With DFT-r2SCAN, we obtain for the yttrium iridium telluride YIrTe (F-43m) a unit cell volume of 278.4 Å³ and a number of formula units Z of 4.